{"compound": "hexagonal La₂CoGe₃", "space_group": "#191", "method": "r2SCAN meta-GGA", "bulk modulus B [GPa]": 83}